Calculations on Hf$_{3}$GeO$_{8}$ (C2/m) with PET-MAD-S 1.6 (machine-learned potential) yield a conventional cell volume of 280.3 Å³ and a number of formula units Z of 2.

Calculations on ScHfGaGe$_{3}$ (Amm2) with r2SCAN yield a conventional cell volume (Z = 2) of 215.0 Å³ and a volume per atom of 17.92 Å³.

Calculations on BiAs (Pnma) with r2SCAN yield a conventional cell volume (Z = 4) of 237.4 Å³ and a volume per atom of 29.67 Å³.

Calculations on SrGa2Si2O8 (P21/c) with r2SCAN yield a conventional cell volume of 720.2 Å³ and a number of formula units Z of 4.

With TPSS, we obtain for zinc-blende SiGe (F-43m) a conventional cell volume of 174.8 Å³ and a number of formula units Z of 4.

Calculations on foordite SnNb$_{2}$O$_{6}$ with PET-OMAD-S (machine-learned potential) yield a conventional cell volume of 463.3 Å³, a number of formula units Z of 4 and a volume per atom of 12.87 Å³.

With r2SCAN, we obtain for Na$_{2}$C$_{2}$ (I4$_{1}$/acd) a conventional cell volume of 565.4 Å³ and a number of formula units Z of 8.

Calculations on CuSi$_{2}$N$_{3}$ (Cmc2$_{1}$) with r2SCAN+rVV10 yield a conventional cell volume of 235.7 Å³, a number of atoms in the cell of 24 and a volume per atom of 9.820 Å³.

Calculations on RbNa$_{7}$Co$_{2}$O$_{6}$ (C2/m) with r2SCAN yield a conventional cell volume of 495.7 Å³ and a number of formula units Z of 2.

Calculations on BAl$_{2}$PSb$_{2}$ (Imm2) with PET-OMat-S (machine-learned potential) yield a conventional cell volume (Z = 2) of 272.9 Å³.

With PBEsol, we obtain for Sn$_{3}$Si$_{5}$C$_{4}$Ge$_{4}$ (Pm) a conventional cell volume of 267.7 Å³, a number of formula units Z of 1 and a volume per atom of 16.73 Å³.

With PET-OMat-S (machine-learned potential), we obtain for YAgSi (P6$_{3}$/mmc) a conventional cell volume (Z = 2) of 124.4 Å³.

Calculations on CuPtSbS$_{2}$ (Pnma) with r2SCAN+rVV10 yield a conventional cell volume (20 atoms) of 385.8 Å³.

Calculations on AlRuSi$_{14}$N$_{32}$ (P1) with r2SCAN yield a conventional cell volume of 360.5 Å³, a number of atoms in the cell of 48 and a volume per atom of 7.510 Å³.

With r2SCAN, we obtain for ZnTiNb$_{2}$O$_{8}$ (C2/c) a conventional cell volume of 529.9 Å³ and a number of atoms in the cell of 48.

Calculations on CuRhO2 (P63/mmc) with r2SCAN yield a conventional cell volume (Z = 2) of 93.60 Å³.